DFT results

DFT-r2SCAN run on B2 TiOs [Pm-3m, No. 221] finished: intrinsic resistivity at 300 K = 4.3 μΩ-cm
revPBE run on ordered Zr0.5Ti0.5 [P-3m1, No. 164], (2+2) SL finished: DOS within ~0.4 eV of EF = 1.263 states/eV per atom
DFT-r2SCAN run on IrOF3 [Cc, No. 9] finished: average volume per atom = 13.2 Å^3/atom
PBEsol, from the optical spectrum run on Rh2IrPt4Cu2 [Immm, No. 71], wavelength: 633, thickness: 10 finished: conduction-electron plasma energy = 4.75 eV